Simulation summary

When Ca1 Sb2 Sr3 (Ibam) is calculated with r2SCAN+rVV10, the unit cell volume is 846.5 Å³ and the number of formula units Z is 4.

We ran r2SCAN+rVV10 on Al2 Ga2 Se3 Te3 (Cm) and found that its unit cell volume is 519.7 Å³ and its number of formula units Z is 2.

We ran GGA-PBEsol on MgAu2Al (Fm-3m) and found that its unit cell volume is 265.0 Å³, its number of atoms in the cell is 16 and its volume per atom is 16.56 Å³.

We ran PET-OMat-S (machine-learned potential) on Nb1 O10 Ta1 V2 (Pm) and found that its unit cell volume (14 atoms) is 232.2 Å³.

When Cr1 Cs1 Li1 O4 (F-43m) is calculated with PET-OMAD-S (machine-learned potential), the unit cell volume is 532.4 Å³ and the number of formula units Z is 4.

When Ru1 Ti1 W2 (Immm) is calculated with PET-MAD-S 1.6 (machine-learned potential), the unit cell volume is 123.1 Å³ and the number of formula units Z is 2.

When Hf2Ti2N (Cmmm) is calculated with SG4, the unit cell volume (Z = 2) is 162.0 Å³ and the volume per atom is 16.20 Å³.

We ran GGA-PBEsol on Ru1 Ta2 V1 (P4/mmm) and found that its unit cell volume (4 atoms) is 61.23 Å³.